Computed values

With r2SCAN+U and HSE06, we obtain for CsCrV2O7 (#13) a strongest infrared line of 473 cm-1, a strongest infrared line's intensity of 1905 km/mol, a total infrared intensity of 9167 km/mol and a highest polar longitudinal frequency of 1037 cm-1.
Calculations on MnWO3 (#148) with r2SCAN+U and HSE06 yield a strongest infrared line of 454 cm-1, a strongest infrared line's intensity of 1174 km/mol, a total infrared intensity of 4250 km/mol and a highest polar longitudinal frequency of 637 cm-1.
With r2SCAN, we obtain for CaCO3 (calcium carbonate) (#2) a strongest infrared line of 1481 cm-1, a strongest infrared line's intensity of 1451 km/mol, a total infrared intensity of 3815 km/mol and a highest polar longitudinal frequency of 1622 cm-1.
Calculations on BaScO2F (P4/mmm) with r2SCAN yield a strongest infrared line of 249 cm-1, a strongest infrared line's intensity of 1944 km/mol, a total infrared intensity of 4566 km/mol and a highest polar longitudinal frequency of 655 cm-1.